Computed values

r²SCAN predicts that ZnAuO₂ (space group No. 2) has a calculated lowest direct energy gap with spin–orbit effects of 1.20 eV.
r²SCAN+rVV10 predicts that NaBiMgSe₃ (space group No. 11) has a calculated lowest direct energy gap with spin–orbit effects of 1.01 eV.
r²SCAN gives AgNbTeO6 (space group P-31c) a calculated lowest direct energy gap with spin–orbit effects of 0.98 eV.
r²SCAN+rVV10 predicts that CsKPdTe₂ (space group No. 44) has a calculated lowest direct energy gap with spin–orbit effects of 1.37 eV.
r²SCAN gives Ca2WN3 (space group P-1) a calculated lowest direct energy gap with spin–orbit effects of 1.25 eV.
r²SCAN predicts that Ag₃BiS₃ (space group No. 161) has a calculated lowest direct energy gap with spin–orbit effects of 1.18 eV.
r²SCAN gives ZnSnF₄ (space group No. 15) a calculated lowest direct energy gap with spin–orbit effects of 3.65 eV.
r²SCAN+rVV10 gives RbAc2AgS4 (space group Cmcm) a calculated lowest direct energy gap with spin–orbit effects of 2.11 eV.
r²SCAN gives AlSbO4 (space group I41md) a calculated lowest direct energy gap with spin–orbit effects of 2.36 eV.
r²SCAN predicts that NaHg2O2Cl (space group P6222) has a calculated lowest direct energy gap with spin–orbit effects of 2.51 eV.
r²SCAN predicts that Rb₂NaLi₂ReO₆ (space group No. 12) has a calculated lowest direct energy gap with spin–orbit effects of 2.70 eV.
r²SCAN gives Tl₃AgBe₂F₈ (space group No. 164) a calculated lowest direct energy gap with spin–orbit effects of 3.63 eV.
r²SCAN predicts that KBiP₄O₁₂ (space group No. 14) has a calculated lowest direct energy gap with spin–orbit effects of 4.49 eV.
r²SCAN+rVV10 gives HgCdSeS (space group R3m) a calculated lowest direct energy gap with spin–orbit effects of 0.09 eV.
r²SCAN gives Li3Tl(NO3)4 (space group R32) a calculated lowest direct energy gap with spin–orbit effects of 3.46 eV.
r²SCAN+rVV10 gives Pb₆LaO₇Cl (space group No. 12) a calculated lowest direct energy gap with spin–orbit effects of 2.47 eV.
r²SCAN gives ThAs₈O₁₈ (space group No. 15) a calculated lowest direct energy gap with spin–orbit effects of 4.60 eV.
r²SCAN predicts that BaSr₂OsO₆(O₂) (space group No. 10) has a calculated lowest direct energy gap with spin–orbit effects of 0.38 eV.
r²SCAN+rVV10 gives Rb₂K₃AuP₂ (space group No. 194) a calculated lowest direct energy gap with spin–orbit effects of 0.67 eV.
r²SCAN+rVV10 gives BaAu₂SnSe₄ (space group No. 20) a calculated lowest direct energy gap with spin–orbit effects of 0.93 eV.
r²SCAN+rVV10 gives K₃BiAs₆Se₁₂ (space group No. 147) a calculated lowest direct energy gap with spin–orbit effects of 1.48 eV.
r²SCAN+rVV10 predicts that KAlSb4 (space group Pnma) has a calculated lowest direct energy gap with spin–orbit effects of 0.43 eV.
r²SCAN+rVV10 gives LiAgSnBr₄ (space group No. 74) a calculated lowest direct energy gap with spin–orbit effects of 2.96 eV.
r²SCAN+rVV10 gives CsTlTiTe₃ (space group No. 15) a calculated lowest direct energy gap with spin–orbit effects of 0.70 eV.